Calculated properties

Compound  Symmetry  Case  Functional  Remark  Computed band gap [eV]
C₁₂H₁₄Br₂N₂Zn  C2/c  -  hybrid DFT (HSE06)  -  4.93
AgBaPdSr  Amm2  -  HSE03  -  0.00
Al3NP2  P3m1  -  WC  doubtful: the gap is so narrow that the bands may be crossed or inverted  0.07
F₆GdK₃  P2₁/c  -  HSEsol  -  8.27
AgCo₂Sb₄  C2/m  -  MVS  -  0.00
CmPSe₄  P1̄  -  hybrid DFT (HSE06)  -  2.04
Se₂Si₂Zr₅  Cmce  -  DFT (r2SCAN)  -  0.00
CaF₆Ti  Fm3̄m  +2% (001) biaxial strain, out-of-plane dimension fixed  WC  -  4.78
Ba2LaTaO6  P21/c  +1.2% biaxial strain in the (010) plane  hybrid DFT (HSE06)  -  5.08
ordered Ga₂.₅Al₀.₅BN₄  P3m1  under an applied pressure of 3 GPa  DFT-LDA  -  2.87
Cs₃HoNd₂Te₆  C2/m  -  hybrid DFT (HSE06)  4f levels left out  1.88
LuNiO₃  Imma  -  DFT (r2SCAN)  -  0.00